## ThHSI [R3m]
r2SCAN+rVV10 results
mean atomic volume: 25.1 Å3/atom

## Ba4BiTe3 [Pm-3m]
r2SCAN+rVV10 results
ε″ (interband, 0.5 eV): 2.3
ε″ (interband, 0.75 eV): 0.34
ε″ (interband, 1 eV): 0.83
ε″ (interband, 1.25 eV): 1.1
ε″ (interband, 1.5 eV): 0.66
ε″ (interband, 2 eV): 1.6

## MgNiRh4Ga2 [P4/mmm]
DFT-r2SCAN results
bulk resistivity times mean free path along the axis where the product is largest: 24.7 ×10⁻¹⁶ Ω m²
degree of spin polarization of the current: 45 %

## PtBeSi [Pnma]
DFT-r2SCAN results
enthalpy of formation: -0.42 eV per atom

## Hf3Pd2N [Cmmm]
DFT-r2SCAN results
avg. Bader vol. (Hf): 14.3 Å³
avg. Bader vol. (Pd): 20.7 Å³
avg. Bader vol. (N): 11.9 Å³

## Y5Pd4Ga [P4/mmm]
DFT-r2SCAN results
reflectivity (450 nm): 40 %
reflectivity (550 nm): 49 %
reflectivity (633 nm): 54 %
reflectivity (650 nm): 55 %

## NbIr2 [P6/mmm]
DFT-r2SCAN results
enthalpy of formation: -0.33 eV per atom

## TiMn2Ga5 (100) [I4/mmm], thickness t = 3.8 Å
DFT-r2SCAN results
magnetic moment: 1.08 μB/atom